Simulation summary

## Sm2Ti2O7 [Fd-3m]
a search for surface states (r2SCAN) results
remark: 4f levels left out
calculated extension of empty surface states into the gap from the conduction band edge: 0.00 eV
calculated energy by which filled surface states extend into the bandgap: 0.28 eV
calculated combined extension of occupied and unoccupied surface states into the gap: 0.28 eV